Q: What does r2SCAN give for Ni₃Hf₃As₄ [I-43d, no. 220]?
A: The average QTAIM atomic volume of Hf is 13.4 Å3, the average QTAIM atomic volume of Ni is 12.9 Å3 and the average QTAIM atomic volume of As is 19.8 Å3.

Task: estimate the Boltzmann equation in the hybrid HSE06 result for SnHgAg₂Te₄ [I-42m, no. 121] (temperature: 300).
Answer: avg. phonon linewidth/frequency (300 K, BTE, HSE06) 5.52 % and ratio of coherences' conductivity κC to total lattice thermal conductivity at 300 K (Boltzmann equation, HSE06) 6.26 %

Task: estimate the r2SCAN result for InAu₁₄Cr [Amm2, no. 38].
Answer: first-neighbor distance r(Au–Au) 2.87 Å, minimum chromium–gold bond distance d_min 2.88 Å and minimum gold–indium bond distance d_min 2.89 Å

Task: estimate the r2SCAN result for EuKCs₂F₆ [Fm-3m, no. 225].
Answer: theoretical band gap 0.98 eV

Q: What does r2SCAN give for CrRhIr6 [P4/mmm]?
A: The product of resistivity and electron mean free path along the least favourable axis is 12.3 ×10⁻¹⁶ Ω m².

Q: What does r²SCAN+rVV10 give for CrIn₂Te₄ [P-3m1, no. 164]?
A: The magnetic moment on the chromium atom is 3.73 μB.

Task: estimate the r²SCAN+rVV10 with HSE06 band edges result for R-3m GeSb2Te4(0001) on I-42m Zr3GeO8(001).
Answer: VBO (GeSb₂Te₄ relative to Zr₃GeO₈) 3.95 eV and CBO (GeSb₂Te₄ relative to Zr₃GeO₈) -1.54 eV

Q: What does r2SCAN give for OsCeSi [P4/nmm, no. 129]?
A: The density of electronic states at εF is 0.94 per eV per atom.

Q: What does r²SCAN+rVV10 give for Fm-3m LaP(100) on P42/mnm MgF2(100)?
A: The work of interfacial separation is 0.45 J m-2, the closest atomic contact across the interface is 2.56 Å and the interface dipole potential step ΔV is -0.33 eV.

Q: What does r²SCAN+D3(BJ) give for SnNbTi₂ [Ama2, no. 40]?
A: The formation energy from the elements is -0.32 eV atom⁻¹.

Task: estimate the r2SCAN result for Au₃Ni [P4/mmm, no. 123].
Answer: absolute local spin moment on Ni including SOC 0.57 μB

Q: What does PBE0 give for La at the Hf position paired with Mg at the Hf position (La_Hf–Mg_Hf) in ordered Hf₀.₅Zr₀.₅O₂ [Pc, no. 7] (an ordered alloy) (remark: the host may rearrange around Mg_Hf(0))?
A: The binding energy of the complex for La_Hf⁻¹ + Mg_Hf⁰ → (La_Hf–Mg_Hf)⁻¹ (> 0 is attractive) is 1.20 eV.

Q: What does r2SCAN give for Cu in dilute solid solution in Mn₅SiB₂ [I4/mcm, no. 140] (remark: it replaces Mn)?
A: The enthalpy of dissolution per solute atom at saturation is 0.76 eV, the ΔV is 2.8 Å³ per solute atom and the magnetic moment m of the solute is 0.1 μB.

Task: estimate the r2SCAN result for Sc2HfSe4 [C2/m].
Answer: interband part of Im ε(ω) at a photon energy of 3 eV 5.4 and interband part of Im ε(ω) at a photon energy of 5 eV 7.4

Q: What does r²SCAN+rVV10 give for C₁₆H₁₈FN [C2, no. 5]?
A: The electron density-of-states effective mass is 9.4 m_0, the effective density of states in the conduction band at 300 K is 7.3e+20 cm^-3, the energy of the next conduction band above the lowest one is 0.01 eV, the hole eff. mass is 3.0 m_0, the hole DOS mass mdh is 4.8 m_0 and the hole effective density of states (Nv) at 300 K is 2.6e+20 cm^-3.

Task: estimate the r²SCAN shifted to the HSE06 gap result for In₂Ir₄EuGe₄ [I-42m, no. 121].
Answer: theoretical E_onset − Eg 0.48 eV, direct absorption onset at α = 10 μm⁻¹ 0.91 eV, optical absorption coefficient for vertical transitions at a wavelength of 589 nm 25 per μm and maximum theoretical PV efficiency for a 0.5-micrometer-thick absorber (direct absorption only) 5.1 %

Task: estimate the r²SCAN+rVV10 result for Sr₃SbAs [P2₁/c, no. 14].
Answer: principal component of the electric field gradient at the antimony site -3.40 ×10²¹ V/m², EFG asymmetry parameter η at the Sb site 0.70, magnitude of the Sb quadrupole coupling constant 44.7 MHz, highest NQR transition frequency for Sb 12.4 MHz, principal component of the electric field gradient at the arsenic site 5.26 ×10²¹ V/m² and EFG asymmetry parameter η at the As site 0.76

Task: estimate the MACE-MPA-0 (machine-learned potential) result for GaRh₂YGe [P4/nmm, no. 129] (on the lattice of YRh2GaSi).
Answer: elastic stiffness constant C44 25.21 GPa, isotropic Poisson ratio (VRH) 0.410, speed of sound (longitudinal, polycrystalline) 4.711 km/s, shear sound speed (polycrystalline) 1.836 km/s and Debye temperature from elastic constants 239.8 K

Task: estimate the r2SCAN result for ordered Sr₀.₅Ca₀.₅Au₅ [Pmmm, no. 47].
Answer: λ at the reflectance dip 690 nm and reflectance at the dip 61 %

Q: What does GFN1-xTB (tight binding) give for spinel Ti₂ZnO₄ (-2% biaxial strain in the (111) plane)?
A: The atomic volume is 9.8 A^3/atom.

Q: What does r²SCAN+rVV10 give for chalcopyrite InAuSe₂?
A: The theoretical density is 7.15 g/cm3, the energy relative to the most stable decomposition products is 102 meV per atom, the crystal binding energy relative to isolated atoms is 3.28 eV atom⁻¹ and the electronic DOS g(EF) is 0.01 per eV per atom.

Task: estimate the r2SCAN result for Zn₅AuPd₂ [I4/mmm, no. 139].
Answer: B0 131 GPa

Task: estimate the r²SCAN with HSE06 band edges result for F on S's site in Cd3ZnS4 [P-43m] (in the growth that favours it most).
Answer: formation energy E_f of the defect with charge +1 for a Fermi level at the top of the valence band -0.88 eV and formation energy E_f of the defect with charge -1 for a Fermi level at the top of the valence band 3.36 eV

Task: estimate the LDA result for Ge substituting for Mg in Mg2C [Fm-3m] (1 in 32) (remark: doubtful: the moment doesn't fit the electron count, so bands are partly filled on this k-mesh).
Answer: total magnetization of the cell 0.812 μB and largest atomic spin magnetic moment 0.012 μB